compound	symmetry	theory	result
NbMoO₂	Pm, no. 6	DFT-r2SCAN	cell volume V 521.2 Å³; number of atoms in the cell 40
thallium nickelate	Pnma, no. 62	DFT-r2SCAN	cell volume V 212.0 Å³; number of formula units Z 4